Calculated properties

compound; space group; theory; net magnetic moment [μB/formula unit]
Nb₄P₂N₃; #164; r2SCAN; 0.00